DFT results

We ran the study of adsorption in HSE06 (starting from r2SCAN's structures) on the (100) surface of PrLuO3 (space group Pnma) (remark: at this coverage) and found that its adsorption energy of H by HSE06 is 0.42 eV.
We ran the study of adsorption in HSE06 (starting from r2SCAN's structures) on the (0001) face of GaHf3N2 (space group P63/mmc) and found that its adsorption energy of H by HSE06 is -1.44 eV, its adsorption energy of N by HSE06 is -3.29 eV and its adsorption energy of H less that of N by HSE06 is 1.85 eV.